Computed values

Formula, Space group, Case, Method, Result
Cr2NiPt5, Pbam, -, DFT-r2SCAN, Cr 3d projected DOS at the Fermi level (states/eV per Cr atom) 1.01; Ni 3d projected DOS at the Fermi level (states/eV per Ni atom) 0.87; Pt 5d projected DOS at the Fermi level (states/eV per Pt atom) 0.58
GaAl2B2N5, R3m, -0.75% (0001) biaxial strain, DFT-PBEsol, lowest zone-center optical phonon frequency (negative if imaginary) 112.7 cm⁻¹